Computed values

- CuTaF6 in R-3, electrons: HSE06 + spin-orbit coupling (remark: The electrons are so heavy that they may hop rather than move in bands, which the calculation assumes) Seebeck coefficient at 600 K (doping 1e+18 per cm³) -882 μV/K, Seebeck coefficient at 600 K (doping 1e+19 per cm³) -684 μV/K, Seebeck coefficient at 600 K (doping 1e+20 per cm³) -485 μV/K, Seebeck coefficient at 600 K (doping 1e+21 per cm³) -285 μV/K